monoclinic C$_{15}$H$_{12}$FN$_{3}$O [P2$_{1}$, monoclinic]; r²SCAN+rVV10; energy above the convex hull 280 meV per atom; E$_{coh}$ per atom 5.15 eV atom⁻¹; ρ 1.49 g/cm³
Sc4V2O9 [P-3c1]; r²SCAN+U; energy above the convex hull 48 meV per atom; ρ 4.21 g/cm³
orthorhombic CsK$_{2}$GaBi$_{2}$ [Ibam, orthorhombic]; r²SCAN+rVV10; energy above the convex hull 44 meV per atom; E$_{coh}$ per atom 2.23 eV atom⁻¹; ρ 4.60 g/cm³; E$_{form}$ (SOC) -0.431 eV atom⁻¹
monoclinic C$_{14}$H$_{17}$NO$_{3}$ [Cc, monoclinic]; r²SCAN+rVV10; energy above the convex hull 156 meV per atom; E$_{coh}$ per atom 4.83 eV atom⁻¹; ρ 1.33 g/cm³